r2SCAN meta-GGA run on orthorhombic silicon(IV) oxide in #58 finished: energy of formation = -3.01 eV per atom [experiment: SiO2 (α): formation enthalpy = -910.86 kJ/mol (298 K)]
r2SCAN+SOC run on Sc4PAsSb2 in P2/m finished: energy of formation = -1.37 eV per atom
HSE06 hybrid DFT run on tetragonal BiInS2 in #129 finished: energy of formation = -0.30 eV per atom
r2SCAN meta-GGA run on rhombohedral BeHg6 in #148 finished: energy of formation = 0.14 eV per atom
r2SCAN meta-GGA run on cubic perovskite strontium cobaltate in #221 finished: energy of formation = -1.94 eV per atom
MS-PBEl run on half-Heusler MgPtSn finished: energy of formation = -0.73 eV per atom
r2SCAN meta-GGA run on rhombohedral Al7As5Sb2 in #160 finished: energy of formation = -0.49 eV per atom
r2SCAN meta-GGA run on orthorhombic Mn4FeCo3 in #71 finished: energy of formation = -0.17 eV per atom
r2SCAN+rVV10 run on Rb2MgI2Cl2 in I4/mmm finished: energy of formation = -1.94 eV per atom
r2SCAN meta-GGA run on orthorhombic Zr2AuZn in #65 finished: energy of formation = -0.40 eV per atom
r2SCAN+rVV10 run on tetragonal niobium(IV) fluoride in #139 finished: energy of formation = -3.25 eV per atom
r2SCAN meta-GGA run on tetragonal Ni3Pt5 in #123 finished: energy of formation = -0.12 eV per atom
AM05 run on trigonal Ga4PAsSb2 in #156 finished: energy of formation = -0.18 eV per atom
r2SCAN+rVV10 run on monoclinic thallic chloride in #12, non-spin-polarized finished: energy of formation = -0.93 eV per atom [experiment: TlCl3 (YCl3 type, C2/m): formation enthalpy = -315 kJ/mol, or -0.816 eV/atom]
r2SCAN meta-GGA run on tetragonal La2MnCdAs2O2 in #115 finished: energy of formation = -2.09 eV per atom
r2SCAN+rVV10 run on monoclinic C8H14N18 in #14 finished: energy of formation = 0.17 eV per atom
r2SCAN+U run on Ca3Co2Te2O12 in P1 finished: energy of formation = -1.92 eV per atom
r2SCAN meta-GGA run on orthorhombic KCa2BiO5 in #71 finished: energy of formation = -2.13 eV per atom
r2SCAN meta-GGA run on orthorhombic TmSc2Cu in #62 finished: energy of formation = -0.12 eV per atom
PET-OMAD-S (machine-learned potential) run on monoclinic InSbTe4 in #12 finished: energy of formation = -0.13 eV per atom
r2SCAN+U run on trigonal TlGaUCl6 in #163 finished: energy of formation = -1.60 eV per atom
r2SCAN meta-GGA run on rhombohedral trimagnesium dinitride in #160 finished: energy of formation = -0.82 eV per atom [experiment: Mg3N2 (Ia-3): formation enthalpy = -461.1 kJ/mol (298 K)]
r2SCAN+rVV10 run on monoclinic Ru2VO7 in #13 finished: energy of formation = -1.61 eV per atom
r2SCAN meta-GGA run on hexagonal LaMg3Ag2 in #191 finished: energy of formation = -0.23 eV per atom
r2SCAN meta-GGA run on orthorhombic Pa2NHTe2 in #72 finished: energy of formation = -1.27 eV per atom
PET-OMAD-S (machine-learned potential) run on MgHg2Be2Te5 in R3m finished: energy of formation = -0.28 eV per atom
B3LYP run on phase II caesium nitrate finished: energy of formation = -0.96 eV per atom [experiment: formation enthalpy = -494.2 kJ/mol (II, 298 K)]
SCAN run on monoclinic PtRuGeSi in #6 (remark: doubtful: it includes the strain energy of another functional's geometry) finished: energy of formation = -0.62 eV per atom
r2SCAN meta-GGA run on orthorhombic chromium disilicide in #70 finished: energy of formation = -0.20 eV per atom [experiment: CrSi2 (P6222): formation enthalpy = -23.1 kcal/mol, or -0.334 eV/atom (298 K)]
r2SCAN+U run on RhVO4 in P2/c, no spin finished: energy of formation = -1.75 eV per atom
r2SCAN meta-GGA run on cubic PtTaF6 in #225 finished: energy of formation = -2.39 eV per atom
r2SCAN meta-GGA run on monoclinic lead(II) selenite in #14 finished: energy of formation = -1.12 eV per atom [experiment: PbSeO3 (P21/m): formation enthalpy = -127.3 kcal/mol (298 K)]